Calculated properties

Formula	Space group	Case	Functional	Remark	Mean density of states in a window of roughly ±0.2 eV centred on E_F [states/eV per atom]
TiW8	#139	(110) surface plane, 13.4 Å thick layer	DFT-PBEsol	-	0.498
CaNi4Sb2	#136	(100) surface plane, 7.5 Å thick layer	DFT (LDA)	-	0.970
Sn2Cd2STe2Se	#6	lattice fixed to that of Sn2Ge2STe2Se	rVV10	-	0.131
Ir7Hg	#225	lattice fixed to that of Ir7In	SG4	doubtful	1.027
ZrPt8	#139	-	WC	-	0.932
HfZr2Se3Te3	#156	-	TM	-	0.218
WRu2Zn	P4/mmm	(110) surface, 4.3 Å film	DFT-HSE06	-	0.592
Au2Cu3	#139	at 3 gigapascals	rVV10	-	0.287